According to r²SCAN+rVV10 and r²SCAN, β-PbO has a Frohlich constant for electrons of 1.49, an electron-polaron binding energy E$_{b}$ of 60 meV, an e⁻ polaron eff. mass of 0.45 m_e and an averaged LO-phonon energy E$_{LO}$ of 40 meV.
According to r²SCAN, Ca2Mg2As2O (I4/mmm) has a Frohlich constant for electrons of 0.788, an electron-polaron binding energy E$_{b}$ of 32 meV, an e⁻ polaron eff. mass of 0.29 m_e, a Fröhlich polaron coupling constant for holes of 1.12, a polaron binding energy for holes of 46 meV and an averaged LO-phonon energy E$_{LO}$ of 40 meV.
At the r²SCAN+rVV10 and r²SCAN level, W$_{3}$MoTe$_{2}$Se$_{6}$ (P-6m2) shows a Frohlich constant for electrons of 0.035, an electron-polaron binding energy E$_{b}$ of 1.1 meV and an e⁻ polaron eff. mass of 0.52 m_e.
At the r²SCAN+rVV10 and r²SCAN level, Sr$_{2}$Ca$_{2}$SbAsO (I4mm) shows a Frohlich constant for electrons of 0.975, an electron-polaron binding energy E$_{b}$ of 28 meV, an e⁻ polaron eff. mass of 0.29 m_e, a Fröhlich polaron coupling constant for holes of 1.42, a polaron binding energy for holes of 41 meV and a hole polaron effective mass of 0.71 m_e.
According to r²SCAN, the yttrium magnesium copper phosphide YMgCuP$_{2}$ (P3m1) has a Frohlich constant for electrons of 0.513, an electron-polaron binding energy E$_{b}$ of 18 meV, an e⁻ polaron eff. mass of 0.51 m_e, a Fröhlich polaron coupling constant for holes of 0.421, a polaron binding energy for holes of 14 meV and a hole polaron effective mass of 0.36 m_e.
According to r²SCAN+rVV10 and r²SCAN, MgInGaTe4 (I-4) has a Frohlich constant for electrons of 0.554, an electron-polaron binding energy E$_{b}$ of 13 meV, an e⁻ polaron eff. mass of 0.52 m_e, a Fröhlich polaron coupling constant for holes of 0.658, a polaron binding energy for holes of 16 meV and a hole polaron effective mass of 0.90 m_e.
According to r²SCAN+rVV10 and r²SCAN, ZnInAsSe (R3m) has a Frohlich constant for electrons of 0.173, an electron-polaron binding energy E$_{b}$ of 4.8 meV, an e⁻ polaron eff. mass of 0.068 m_e, a Fröhlich polaron coupling constant for holes of 0.419, a polaron binding energy for holes of 12 meV and a hole polaron effective mass of 0.45 m_e.
According to r²SCAN+rVV10 and r²SCAN, AuS (C2/m) has a Frohlich constant for electrons of 0.054, an electron-polaron binding energy E$_{b}$ of 1.9 meV, an e⁻ polaron eff. mass of 0.34 m_e and an averaged LO-phonon energy E$_{LO}$ of 36 meV.
At the r²SCAN level, Bi$_{2}$GeO$_{5}$ (Cm) shows a Frohlich constant for electrons of 2.14, an electron-polaron binding energy E$_{b}$ of 109 meV, an e⁻ polaron eff. mass of 0.83 m_e, a Fröhlich polaron coupling constant for holes of 4.95, a polaron binding energy for holes of 261 meV and an averaged LO-phonon energy E$_{LO}$ of 49 meV.
According to r²SCAN, the zinc sulfide ZnS (P3m1) has a Frohlich constant for electrons of 0.535, an electron-polaron binding energy E$_{b}$ of 23 meV, an e⁻ polaron eff. mass of 0.22 m_e and an averaged LO-phonon energy E$_{LO}$ of 42 meV.
At the r²SCAN level, the uranium titanium niobium oxide UTiNb$_{2}$O$_{10}$ (Fddd) shows a Frohlich constant for electrons of 13.4 and an averaged LO-phonon energy E$_{LO}$ of 78 meV.
At the r²SCAN level, KScHBP$_{2}$O$_{9}$ (P-1) shows a Frohlich constant for electrons of 13.9, a Fröhlich polaron coupling constant for holes of 8.83 and an averaged LO-phonon energy E$_{LO}$ of 73 meV.